Task: estimate the r2SCAN+rVV10 with HSE06 band edges result for a vertical WTeSe/PtSTe heterostructure of monolayers.
Answer: Ec(top layer) - Ec(bottom layer) -0.108 eV

Q: What does r2SCAN with HSE06 band edges give for BaLa2O4 in Pnma?
A: The p-type doping limit above the VBM is 0.91 eV.

Task: estimate the TASK result for SnFBr in C2/m, monoclinic.
Answer: electron band mass 0.59 m_e

Task: estimate the WC result for chromous sulfide (CrS) in P6₃/mmc, hexagonal (under biaxial strain of -1.2% in the (0001) plane).
Answer: calculated bandgap 0.00 eV

Task: estimate the r²SCAN result for Nb4CuSi in P4/mcc.
Answer: a-axis plasma energy 2.7 eV and ωp (E ∥ c) 4.0 eV

Q: What does PBEsol+DMFT give for Fe₃Co in Immm, orthorhombic (under biaxial strain of +4.5% in the (010) plane)?
A: The long-time d-shell moment in the paramagnet (maximum over sites) is 2.325 μB and the highest instantaneous on-site magnetic moment of the d electrons is 2.642 μB.

Task: estimate the r²SCAN result for CoPd in Cmmm, orthorhombic.
Answer: plasma energy ħω_p 5.69 eV, r.m.s. Fermi speed 4.19 ×10⁵ m/s, product of resistivity and mean free path 9.88 ×10⁻¹⁶ Ω m², ωp,min 5.34 eV, maximum Drude plasma frequency 6.23 eV and ρ0λ along the best axis 8.83 ×10⁻¹⁶ Ω m²

Task: estimate the r2SCAN+rVV10 with HSE06 band edges result for the Ia3̄d YAG(100)/Pm3̄m K₃OI(100) interface.
Answer: Ev(film) - Ev(substrate) -2.71 eV and Ec(film) - Ec(substrate) 1.18 eV

Experiment gives SrBi2O6 (P-31m) an optical gap of 1.93 eV (diffuse reflectance).
Q: What does HSE06+D3 give for SrBi₂O₆ in P3̄1m, trigonal?
A: The calculated bandgap is 3.01 eV.

Q: What does HSE06 + spin-orbit coupling give for holes in Ba2ZrGeO6 in Fm-3m?
A: The maximum PF/τ at 300 K is 36 ×10¹⁰ W/(m K² s), the maximum PF/τ at 600 K is 66 ×10¹⁰ W/(m K² s) and the maximum PF/τ at 900 K is 81 ×10¹⁰ W/(m K² s).

Task: estimate the r²SCAN result for ordered Hf₀.₅Ti₀.₅O₂ in P1, triclinic (T = 600 K).
Answer: frequency below which phonons contribute 50% of κL in 100 nm grains 59 1/cm and frequency below which phonons contribute 90% of κL in 100 nm grains 315 1/cm

Q: What does GGA-PBEsol give for HfCu₂Zn in P4/mmm, tetragonal?
A: The c33 is 149.8 GPa, the c44 is 66.42 GPa, the Drude plasma energy ħω_p averaged over directions is 6.011 eV, the intraband plasma energy for polarisation parallel to the basal plane is 5.397 eV, the ωp ∥ c is 7.080 eV and the ρ0λ averaged over transport directions is 7.311 10⁻¹⁶ Ω m².